crystal  space group  theory  ΔE_ads of undissociated N2 at the r²SCAN level [eV]
cubic FeBe2(111) surface  Fd-3m  r2SCAN  -0.60
Nb2GaC MAX phase(0001) surface  P63/mmc  r2SCAN  -2.17